Calculations on C₄NbTa₃ (space group P4/mmm, tetragonal) with PBE yield a volume of the unit cell of 89.81 Å³, a number of formula units Z of 1 and a volume per atom of 11.23 Å³. Calculations on Nb₂Ta₃W (space group Cmmm, orthorhombic) with r2SCAN-L yield a volume of the conventional unit cell (12 atoms) of 213.2 Å³. Calculations on CdHgSSe (space group R3m, rhombohedral) with Stillinger-Weber (force field) yield a volume of the unit cell (hexagonal axes) of 316.4 Å³, a number of atoms in the cell of 12 and a volume per atom of 26.36 Å³. Calculations on AsIO (space group P-1, triclinic) with LDA yield a unit cell volume of 136.4 Å³, a number of atoms in the cell of 6 and a volume per atom of 22.73 Å³. Calculations on AlGaSe₄Sr (space group P4/nbm, tetragonal) with HSE06 yield a unit cell volume (14 atoms) of 380.1 Å³. With PBEsol, we obtain for Lu₂O₂Te (space group Pmmn, orthorhombic) a volume of the conventional unit cell of 187.9 Å³ and a number of atoms in the cell of 10. Calculations on CoGeIrMn (space group F-43m, cubic) with LDA yield a unit cell volume (Z = 4) of 199.9 Å³. Calculations on Ga₂Mg (space group P6₃/mmc, hexagonal) with r2SCAN+SOC yield a unit cell volume (Z = 2) of 110.1 Å³.